BaSrZn<sub>3</sub> [Cmcm]
functional: r2SCAN+rVV10
elastic constant (C44): 12.0 GPa
elastic constant (C55): 14.2 GPa
elastic constant (C66): 11.6 GPa

Cs<sub>2</sub>InVBr<sub>6</sub> [Fm-3m]
functional: r2SCAN+U+rVV10
energy above hull: 106 meV/atom
density: 4.35 g/cm³

HgZnSe<sub>2</sub> [Pna2<sub>1</sub>], Li dopant on a Hg site
functional: HSE06
transition level above valence band (0/-1): 0.05 eV
transition level below conduction band (0/-1): 1.02 eV

Cr<sub>3</sub>B<sub>2</sub> [P4/mbm]
functional: r²SCAN
mean Bader basin volume (Cr): 9.1 Å³
mean Bader basin volume (B): 8.6 Å³

monoclinic RbK5Br6 [C2/m]
functional: r2SCAN+rVV10
shear modulus: 8.8 GPa
Young's modulus: 22.7 GPa
Poisson ratio: 0.28
density: 2.94 g/cm³
hydrostatic bulk modulus: 17.3 GPa
universal anisotropy index: 2.8

SiGe [P6<sub>3</sub>mc]
functional: r²SCAN
remark: doubtful
static dielectric constant: 13

WO<sub>3</sub> [Pbcn], uniaxial strain ∥ [001]: +3.6%
functional: PBEsol
remark: doubtful
hole mass (harmonic mean over directions): 1.601 m_e

Ag2HgSiSe3Te [Cm], +1.5% biaxial strain in the (010) plane
functional: PET-OMat-S (machine-learned potential)
energy relative to the unstrained cell: 2.701 meV/atom
mean in-plane stress, positive in tension: 0.997 GPa

Ir<sub>8</sub>Ag [I4/mmm]
functional: PBEsol
density of states within about 0.2 eV of the Fermi level: 1.114 states/eV per atom

Li2TaNbO6 [R3], electrons
functional: PBEsol on HSE06 bands+SOC
remark: The mobility isn't shown to be converged with the carriers' mesh of wavevectors; The conductivity mass isn't shown to be converged with the carriers' mesh of wavevectors
drift mobility at 300 K: 6.9 cm²/(V s)
weighted mobility at 300 K: 85 cm²/(V s)
diffusion coefficient at 300 K: 0.18 cm²/s
momentum relaxation time at 300 K: 6.8 fs
acoustic branches share of resistance to nearest 5 percent: 5
conductivity mass at 300 K: 1.7 m_e

Sr<sub>2</sub>GaNbO<sub>6</sub> [I4/m], Nb vacancy
functional: r2SCAN with HSE06 band edges
transition level above valence band (+3/+2): 1.17 eV
transition level below conduction band (+3/+2): 3.79 eV
transition level above valence band (-1/-5): 1.90 eV
transition level below conduction band (-1/-5): 3.06 eV

SrMnN<sub>2</sub> [P2<sub>1</sub>/c], T = 300 K
functional: r²SCAN
lattice thermal conductivity within one 100 nm grain (a): 2.1 W/(m K)
lattice thermal conductivity within one 100 nm grain (b): 2.0 W/(m K)
lattice thermal conductivity within one 100 nm grain (c): 2.0 W/(m K)

(010)-oriented CsMgInAs<sub>2</sub> surface [C2/m], 8.8 Å thick
functional: r²SCAN
surface electron affinity: 2.9 eV

BaZrIr [P4/nmm]
functional: r²SCAN
unscreened plasma energy of free electrons: 2.96 eV
least unscreened plasma energy over polarisations: 2.46 eV
lowest plasmon: 11.20 eV
sunlight absorbed by an opaque piece: 53 %
daylight through a 10 nm film: 36 %
width of hyperbolic range: 0.00 eV

SrLaAsS [R3m]
functional: MACE-MPA-0 (machine-learned potential)
formation energy: -1.8 eV per atom

BaZnSbTe<sub>4</sub> [P2<sub>1</sub>/c]
functional: r²SCAN
formation energy: -0.8 eV per atom

LiCaUF8 [I-4], (112) surface, ending in F over F and F, from the bulk band edges
functional: r2SCAN+U
surface ionization energy: 8.3 eV

Rb<sub>2</sub>RuBr<sub>4</sub>F<sub>2</sub> [C2/m]
functional: r2SCAN+rVV10
magnetic moment: 0.0 μB per atom

BrCl [Cmcm]
functional: r2SCAN+SOC
undoped Seebeck coefficient (a, 900 K): 691 μV/K
undoped Seebeck coefficient (b, 900 K): -730 μV/K
undoped Seebeck coefficient (c, 900 K): 454 μV/K

Ba<sub>2</sub>HfNbTe<sub>6</sub> [P2<sub>1</sub>/c]
functional: r²SCAN
density: 6.55 g/cm³
energy above competing phases: 76 meV/atom
cohesive energy: 4.28 eV/atom
states at Fermi level: 0.18 per eV per atom

(20-1)-oriented GeSe<sub>2</sub>F<sub>5</sub> surface [C2/m], F-terminated, with F and Se beneath
functional: r2SCAN+rVV10
work function: 7.4 eV

ScTa5C5 [C2/m]
functional: r2SCAN, from the optical spectrum
plasma energy of the free electrons: 3.57 eV

TiMn<sub>4</sub>Pt<sub>15</sub> [P4/mmm]
functional: r²SCAN
formation energy: -0.6 eV per atom

La<sub>3</sub>Rh<sub>2</sub>AgIn<sub>3</sub> [P-62m]
functional: r²SCAN
shear modulus: 28.3 GPa
Young's modulus: 76.1 GPa
Poisson ratio: 0.34
density: 8.27 g/cm³
hydrostatic bulk modulus: 80.6 GPa
universal anisotropy index: 0.43

Sc<sub>4</sub>Ru<sub>2</sub>NiGa [R-3m], Ti dopant on a Sc site (next to 3 Ga, 1 Ni, 4 Ru and 6 Sc), 1 of 16 replaced
functional: r2SCAN+rVV10
density of states within about 0.4 eV of the Fermi level: 0.487 states/eV per atom

Ta4W5Mo [P4/mmm], Hf substituting for Ta (site 1 of 2), 1 in 16
functional: r²SCAN
substitution energy: 0.8 eV

BaHf(BO<sub>3</sub>)<sub>2</sub> [R-3c], electrons
functional: r2SCAN+SOC
Seebeck coefficient at 900 K (doping 1e+18 per cm³): -674 μV/K
Seebeck coefficient at 900 K (doping 1e+19 per cm³): -476 μV/K
Seebeck coefficient at 900 K (doping 1e+20 per cm³): -281 μV/K
Seebeck coefficient at 900 K (doping 1e+21 per cm³): -116 μV/K

Pb5Se4Te [R-3m], +1% biaxial strain in the (0001) plane
functional: HSE06
calculated band gap: 0.8 eV

Mn4AlSiC2 [P-6m2]
functional: r²SCAN
log moment slope with log volume: 0.82
hydrostatic bulk modulus: 181 GPa

KAgTcBr6 [P-31c]
functional: r2SCAN+rVV10
electrons per atom (filled shells, K 3p): 6.0
band centre from the valence band top (filled shells, K 3p): -12.68 eV
electrons per atom (filled shells, Ag 4d): 9.9
band centre from the valence band top (filled shells, Ag 4d): -1.87 eV
electrons per atom (filled shells, Tc 4d): 5.3
band centre from the valence band top (filled shells, Tc 4d): -3.17 eV

InGa<sub>4</sub>P<sub>5</sub> [R3m], uniaxial strain ∥ [0001]: -2%
functional: PBEsol
lowest optical phonon at the zone centre (negative if imaginary): 45.91 cm⁻¹

Hf<sub>2</sub>Si [I4/mcm], under biaxial strain of +1.2% in the (001) plane
functional: PET-OMAD-S (machine-learned potential)
lowest optical phonon at the zone centre (negative if imaginary): 98.61 cm⁻¹